DFT results

Crystal; Symmetry; Functional; Result
Ag2BaSSe3Si; Cm; r2SCAN; "Kurtz–Perry effective second-harmonic generation coefficient d_KP 7.69 pm/V; maximum SHG coefficient d for parallel pump and harmonic polarizations 13.3 pm/V; Miller δ 0.049 pm/V"
LaP3O9; C2221; r2SCAN; "Kurtz–Perry effective second-harmonic generation coefficient d_KP 0.38 pm/V; maximum SHG coefficient d for parallel pump and harmonic polarizations 0.52 pm/V; Miller δ 0.083 pm/V"
AsInO3; R3m; r2SCAN; "Kurtz–Perry effective second-harmonic generation coefficient d_KP 2.64 pm/V; maximum SHG coefficient d for parallel pump and harmonic polarizations 6.24 pm/V; Miller δ 0.162 pm/V"
HgMg2Se4Zn; I-42m; r2SCAN; "Kurtz–Perry effective second-harmonic generation coefficient d_KP 18.1 pm/V; maximum SHG coefficient d for parallel pump and harmonic polarizations 24.7 pm/V; Miller δ 0.151 pm/V"
FNbO4Zr; P222_1; r2SCAN; "Kurtz–Perry effective second-harmonic generation coefficient d_KP 1.08 pm/V; maximum SHG coefficient d for parallel pump and harmonic polarizations 1.48 pm/V; Miller δ 0.031 pm/V"
Ag2SeTe3Y2; Cm; r2SCAN; "Kurtz–Perry effective second-harmonic generation coefficient d_KP 28.1 pm/V; maximum SHG coefficient d for parallel pump and harmonic polarizations 42.6 pm/V; Miller δ 0.047 pm/V"
Se4SiSn; P-42c; r2SCAN; "Kurtz–Perry effective second-harmonic generation coefficient d_KP 20.4 pm/V; maximum SHG coefficient d for parallel pump and harmonic polarizations 27.9 pm/V; Miller δ 0.099 pm/V"
Cu2MgSe3SiTe; Cm; r2SCAN; "Kurtz–Perry effective second-harmonic generation coefficient d_KP 30.2 pm/V; maximum SHG coefficient d for parallel pump and harmonic polarizations 62.2 pm/V; Miller δ 0.098 pm/V"
YScGe2O7; C2; r2SCAN; "Kurtz–Perry effective second-harmonic generation coefficient d_KP 0.81 pm/V; maximum SHG coefficient d for parallel pump and harmonic polarizations 1.42 pm/V; Miller δ 0.054 pm/V"
FOP; P2_1; r2SCAN; "Kurtz–Perry effective second-harmonic generation coefficient d_KP 2.57 pm/V; maximum SHG coefficient d for parallel pump and harmonic polarizations 4.45 pm/V; Miller δ 0.533 pm/V"
BiF7Ga2O; Imm2; r2SCAN; "Kurtz–Perry effective second-harmonic generation coefficient d_KP 0.88 pm/V; maximum SHG coefficient d for parallel pump and harmonic polarizations 1.05 pm/V; Miller δ 0.216 pm/V"
BN; P-6m2; r2SCAN; "Kurtz–Perry effective second-harmonic generation coefficient d_KP 9.99 pm/V; maximum SHG coefficient d for parallel pump and harmonic polarizations 14.5 pm/V; Miller δ 0.412 pm/V"
Bi2F2OS; Pmc2_1; r2SCAN; "Kurtz–Perry effective second-harmonic generation coefficient d_KP 7.78 pm/V; maximum SHG coefficient d for parallel pump and harmonic polarizations 15.6 pm/V; Miller δ 0.067 pm/V"
Cu6S8TaV; P-4m2; r2SCAN; "Kurtz–Perry effective second-harmonic generation coefficient d_KP 4.30 pm/V; maximum SHG coefficient d for parallel pump and harmonic polarizations 5.88 pm/V; Miller δ 0.029 pm/V"
Sn6SiO8; F-43m; r2SCAN; "Kurtz–Perry effective second-harmonic generation coefficient d_KP 8.09 pm/V; maximum SHG coefficient d for parallel pump and harmonic polarizations 11.1 pm/V; index of refraction (n) 2.24; Miller δ 0.125 pm/V"
Ag2KS4Sb; I-42m; r2SCAN; "Kurtz–Perry effective second-harmonic generation coefficient d_KP 20.0 pm/V; maximum SHG coefficient d for parallel pump and harmonic polarizations 27.3 pm/V; Miller δ 0.154 pm/V"
Be4CdTe5; I-4m2; r2SCAN; "Kurtz–Perry effective second-harmonic generation coefficient d_KP 12.8 pm/V; maximum SHG coefficient d for parallel pump and harmonic polarizations 17.6 pm/V; Miller δ 0.057 pm/V"
Cu2MgSSe3Si; Cm; r2SCAN; "Kurtz–Perry effective second-harmonic generation coefficient d_KP 8.60 pm/V; maximum SHG coefficient d for parallel pump and harmonic polarizations 13.8 pm/V; Miller δ 0.042 pm/V"
As2La4O4S5; P1; r2SCAN; "Kurtz–Perry effective second-harmonic generation coefficient d_KP 8.07 pm/V; maximum SHG coefficient d for parallel pump and harmonic polarizations 15.2 pm/V; Miller δ 0.075 pm/V"
tetragonal PbTiO3; P4mm; r2SCAN; "Kurtz–Perry effective second-harmonic generation coefficient d_KP 18.4 pm/V; maximum SHG coefficient d for parallel pump and harmonic polarizations 21.6 pm/V; Miller δ 0.153 pm/V"
CrO6Y2; I-42m; r2SCAN; "Kurtz–Perry effective second-harmonic generation coefficient d_KP 0.09 pm/V; maximum SHG coefficient d for parallel pump and harmonic polarizations 0.13 pm/V; Miller δ 0.003 pm/V"